{"formula": "Co2B", "sg": "#140", "xc": "r2SCAN", "net moment [μB/formula unit]": 2.7}
{"formula": "YCu5S4", "sg": "#160", "xc": "r2SCAN", "net moment per formula unit [μB]": 0.00}
{"formula": "SrSiH6", "sg": "#15", "xc": "PBE", "magnetic moment [μB/formula unit]": 0.00}
{"formula": "Mo5Si2N8", "sg": "R3m", "xc": "PBE", "net magnetic moment [μB/formula unit]": 0.00}
{"formula": "CaIn2P2", "sg": "#194", "xc": "r2SCAN", "total magnetic moment [μB per formula unit]": 0.00}
{"formula": "Ba3NiSb2O9", "sg": "P63mc", "xc": "PBE+D3", "remark": "in its own antiferromagnetic order", "total spin moment [μB/formula unit]": 0.00}
{"formula": "CdCePd", "sg": "#189", "xc": "LDA (VWN)", "magnetic moment per formula unit [μB]": 0.57}
{"formula": "RbNaPbO3", "sg": "Cmcm", "xc": "HSEsol", "magnetic moment [μB per formula unit]": 0.00}
{"formula": "Cu5Se3", "sg": "Pmmn", "xc": "r2SCAN+rVV10", "total spin moment [μB per formula unit]": 0.00}
{"formula": "SrFe2O6", "sg": "#193", "xc": "PBEsol+U", "remark": "not the ground state", "total magnetic moment [μB/formula unit]": 6.00}
{"formula": "KEuSiS4", "sg": "#4", "xc": "r2SCAN+rVV10", "magnetic moment [μB/formula unit]": 6.00}
{"formula": "Dy2Ti2O7", "sg": "#4", "xc": "r2SCAN", "remark": "4f moments left out", "total spin moment [μB per formula unit]": 0.00}